Simulation summary

Task: estimate the r2SCAN+rVV10 result for AtCl4Tl (#70).
Answer: ΔE(VB1–VB2) 0.50 eV

Q: What does HSE06 + spin-orbit coupling give for holes in K3PdH5 (P4/mbm)?
A: The (PF/τ)_max (300 K) is 4.7 ×10¹⁰ W/(m K² s), the (PF/τ)_max (600 K) is 11 ×10¹⁰ W/(m K² s) and the (PF/τ)_max (900 K) is 13 ×10¹⁰ W/(m K² s).

Experimentally, Sb2S3 (Pnma) has a band gap of 1.62 eV.
Task: estimate the G0W0@PBE result for stibnite antimony trisulfide (#62) (r2SCAN+rVV10 optimized structure).
Answer: computed energy band gap 1.81 eV

Q: What does HSE06 give for the (0001) surface of Rh (R-3m) (19.6 Å film)?
A: The near-Fermi-level density of states (DOS, window half-width ≈ 0.2 eV) is 0.993 states/eV per atom.